Simulation summary

hexagonal CuP<sub>2</sub>PdSr<sub>2</sub> in P-6m2
functional: r²SCAN
DOS at the Fermi level: 0.19 per eV per atom

tetragonal Ca<sub>2</sub>Cu<sub>3</sub>PdSn<sub>4</sub> in P-4m2
functional: r²SCAN
DOS at the Fermi level: 0.42 per eV per atom